First-principles data

| compound | symmetry | method | result |
|---|---|---|---|
| monoclinic Na3Cd2PdO6 | C2/m, No. 12 | r2SCAN | magnetisation 0.080 T; spin polarisation at Fermi level -99 % |
| monoclinic TaNbAsN | Cm, No. 8 | PET-MAD-S 1.6 (machine-learned potential) | volume 14.0 Å³/atom |